Computed values

Ba$_{3}$Ge$_{4}$Se [P6$_{3}$mc] / DFT-r2SCAN / ρ: 4.92 g/cc / ΔE vs. competing phases: 141 meV per atom / cohesive energy per atom: 3.95 eV per atom